Simulation summary

PET-OMat-S (machine-learned potential) predicts that PbAl$_{2}$Te$_{4}$ [I422, No. 97] has a cell volume V (14 atoms) of 466.3 Å³.
HISS gives NiPt2B3 [C2/m] a conventional cell volume of 250.2 Å³ and a number of atoms in the cell of 24.
r²SCAN+rVV10 gives Zn$_{4}$SeS$_{3}$ [R3m, No. 160] a conventional cell volume (hexagonal axes) of 481.9 Å³ and a number of formula units Z of 3.
vdW-DF-C09 gives thallium bismuth selenide [R$\bar{3}$m, No. 166] a cell volume (hexagonal axes) of 352.5 Å³ and a number of atoms in the cell of 12.
PET-MAD-S 1.6+D3(BJ) (machine-learned potential) gives InGa2AlP4 [Cm] a unit-cell volume of 341.3 Å³ and a number of atoms in the cell of 16.
DFT-PBEsol gives Zr$_{3}$N$_{2}$ [R3m, No. 160] a unit cell volume (hexagonal axes) of 212.9 Å³, a number of formula units Z of 3 and a volume per atom of 14.19 Å³.
PBEsol+D3(BJ) gives full-Heusler Ba$_{2}$AuSb a volume of the conventional unit cell of 508.7 Å³ and a number of atoms in the cell of 16.
DFT (LDA) gives Hf2Ni2SnGe [P-4m2] a volume of the conventional unit cell (6 atoms) of 100.7 Å³.
DFT (LDA) predicts that SnMo$_{3}$S$_{8}$ [Imm2, No. 44] has a volume of the conventional unit cell of 433.8 Å³, a number of formula units Z of 2 and a volume per atom of 18.07 Å³.
r²SCANh gives AlTa2O6 [Cmmm] a unit cell volume (Z = 4) of 383.4 Å³.
r²SCAN+U predicts that Ba2Co2O5 [Amm2] has a cell volume (Z = 4) of 528.8 Å³.
DFT-PBEsol gives Sn$_{2}$CdS$_{3}$ [P$\bar{3}$m1, No. 164] a cell volume V (6 atoms) of 134.2 Å³.
PET-OMat-S (machine-learned potential) predicts that Fe$_{8}$In [C2/m, No. 12] has a volume of the conventional unit cell (Z = 2) of 225.7 Å³.
vdW-DF3-opt2 gives Cu$_{3}$Se$_{2}$ [R32, No. 155] a unit cell volume (hexagonal axes) of 248.8 Å³, a number of atoms in the cell of 15 and a volume per atom of 16.58 Å³.
r²SCAN+rVV10 predicts that TiSn$_{2}$SSe$_{5}$ [P3m1, No. 156] has a volume of the unit cell (Z = 1) of 221.4 Å³.
r²SCAN+D4 gives tellurium disulfide [R$\bar{3}$m, No. 166] a volume of the conventional unit cell (hexagonal axes, Z = 3) of 225.9 Å³.
r²SCAN+D3 gives MgBr$_{2}$·2H$_{2}$O [C2/m, No. 12] a volume of the conventional unit cell (18 atoms) of 252.5 Å³.
PET-OMat-S (machine-learned potential) predicts that Ba$_{3}$Pd$_{2}$Ag$_{2}$ [Immm, No. 71] has a unit-cell volume (14 atoms) of 440.2 Å³.
DFT (r2SCAN) predicts that YZnGa [P63mc] has a volume of the conventional unit cell (Z = 2) of 119.7 Å³ and a volume per atom of 19.95 Å³.
hybrid DFT (HSE06) predicts that CaMo$_{2}$O$_{5}$ [P2$_{1}$/m, No. 11] has a volume of the unit cell of 207.1 Å³, a number of atoms in the cell of 16 and a volume per atom of 12.94 Å³.
DFT (r2SCAN) gives K$_{2}$Be(CN$_{2}$)$_{2}$ [I$\bar{4}$2d, No. 122] a cell volume V (Z = 4) of 544.7 Å³.
B1WC gives BeCu2GeSe2S2 [C2] a cell volume V (16 atoms) of 291.4 Å³ and a volume per atom of 18.21 Å³.
DFT-PBE gives Fe2CoAs3 [Pm] a unit cell volume (24 atoms) of 321.8 Å³ and a volume per atom of 13.41 Å³.
r²SCAN+rVV10 predicts that calcium carbide [I4/mmm, No. 139] has a unit cell volume (6 atoms) of 94.08 Å³ and a volume per atom of 15.68 Å³.
mBEEF predicts that Pb$_{4}$CdSTe$_{4}$ [R$\bar{3}$m, No. 166] has a unit cell volume (hexagonal axes) of 943.2 Å³ and a number of atoms in the cell of 30.
r²SCAN+U gives Ni$_{4}$Pt$_{2}$O$_{9}$ [P$\bar{3}$c1, No. 165] a cell volume of 302.7 Å³ and a number of atoms in the cell of 30.
DFT-PBEsol gives HfNbAlC [P63mc] a volume of the conventional unit cell of 121.4 Å³ and a number of formula units Z of 2.
DFT (r2SCAN) gives Pt2AgGe [C2/m] a volume of the conventional unit cell (16 atoms) of 257.1 Å³.
MACE-MPA-0 (machine-learned potential) gives Co$_{3}$Al [Immm, No. 71] a cell volume V of 91.70 Å³ and a number of formula units Z of 2.
HSE03 predicts that Cu$_{8}$AgAu [P2/m, No. 10] has a unit cell volume of 134.2 Å³ and a number of formula units Z of 1.
DFT (r2SCAN) gives Ti4Pd3Au2 [C2/m] a unit cell volume (Z = 2) of 286.6 Å³ and a volume per atom of 15.92 Å³.
DFT-PBEsol predicts that MoRh$_{2}$Al$_{3}$ [P4/mmm, No. 123] has a unit cell volume (6 atoms) of 82.35 Å³.